DFT results

With r2SCAN+U, we obtain for monoclinic CoLa4O8 (space group C2/c, monoclinic) a per-atom electron population of the occupied La(5d) states of 1.1, an occupied La 5d band centre relative to the VBM of -2.36 eV, a per-atom electron population of the occupied La(4f) states of 0.2, an occupied La 4f band centre relative to the VBM of -1.52 eV, a per-atom electron population of the occupied Co(3d) states of 6.9 and an occupied Co 3d band centre relative to the VBM of -3.44 eV.

With PBEsol, we obtain for cubic Cu4ScMg (space group F-43m, cubic) a density of states within about 0.4 eV of the Fermi energy of 0.509 states/eV per atom, a Hill shear modulus of 58.00 GPa, a VRH Young's modulus of 149.1 GPa, a C11 of 174.9 GPa, a C12 of 86.43 GPa and a C44 of 69.52 GPa.

With PET-OMat-S (machine-learned potential), we obtain for tetragonal AgScLa2 (space group P4mm, tetragonal) a cell volume per atom of 28 Å3/atom.

With r2SCAN, we obtain for tetragonal Pt3W2Nb (space group P4/mmm, tetragonal) a cell volume per atom of 16 Å3/atom.